[PET-MAD-S 1.6 (machine-learned potential)] Rb2SeCl4IBr (I4mm): unit cell volume (18 atoms) = 576.2 Å³
[r2SCAN] radium tin fluoride (RaSnF₆) (F-43m, no. 216): unit-cell volume (Z = 4) = 606.7 Å³
[SevenNet-l3i5 (machine-learned potential)] copper lead oxide (Cu₂PbO₂) (C2/c, no. 15): unit-cell volume (Z = 4) = 315.1 Å³
[PET-OMat-S (machine-learned potential)] intermetallic Ta₃Ag (Pm-3m, no. 221): cell volume (Z = 1) = 71.94 Å³
[optB88-vdW] monoclinic copper germanium sulphide (Cc, no. 9): volume of the conventional unit cell = 461.8 Å³, number of formula units Z = 4
[r2SCAN] Hf5N4 (I4/m): volume of the conventional unit cell = 231.2 Å³, number of atoms in the cell = 18
[PBEsol] Sc6Sn2S (P-3m1): volume of the unit cell = 190.7 Å³, number of atoms in the cell = 9
[MACE-MPA-0 (machine-learned potential)] fluorite IrO2 (Fm-3m): cell volume (12 atoms) = 120.1 Å³
[PBE] dhcp lanthanum metal (P6₃/mmc, no. 194): unit cell volume = 149.6 Å³, number of atoms in the cell = 4
[MACE-MPA-0 (machine-learned potential)] cesium thallium trichloride (CsTlCl₃) (Fm-3m, no. 225): unit cell volume = 1459 Å³, number of atoms in the cell = 40
[r2SCAN] intermetallic Er₂Cu₁₁Ga₆ (R-3m, no. 166): unit cell volume (hexagonal axes) = 806.6 Å³, number of atoms in the cell = 57
[rVV10] Pt2NiPdTe8 (P-1): volume of the unit cell = 310.4 Å³, number of atoms in the cell = 12